Calculated properties

Compound & Space group & System & Method & Remark & Result \\
\hline
InGa3AlAs2Sb3 & Cm & at 4.5 GPa & r²SCAN & without LO-TO splitting & ω_max(Γ) 353 cm⁻¹ \\
trirutile MgTa2O6 & - & conduction electrons & HSE06 + spin-orbit coupling & - & Seebeck coefficient S at T = 600 K and doping concentration 1e+18 cm⁻³ -728 μV K⁻¹; Seebeck coefficient S at T = 600 K and doping concentration 1e+19 cm⁻³ -530 μV K⁻¹; Seebeck coefficient S at T = 600 K and doping concentration 1e+20 cm⁻³ -332 μV K⁻¹; Seebeck coefficient S at T = 600 K and doping concentration 1e+21 cm⁻³ -135 μV K⁻¹ \\
C12H6N18ORb2 & C2/c & - & HSE06 & - & calculated electronic band gap 4.68 eV \\
Mg2B2O5 & P-1 & N dopant on an O site, 2i site at (0.06, 0.86, 0.3) & r2SCAN with HSE06 band edges & - & ZPL position for electron capture by a center of charge 0 4.39 eV; relaxation energy for electron capture in charge state 0 1.64 eV; average phonon energy for electron capture in charge state 0 104 meV; emission maximum assuming radiative electron capture by a center of charge 0 2.75 eV; free-to-bound emission linewidth at 300 K (electron capture in charge state 0) 0.99 eV \\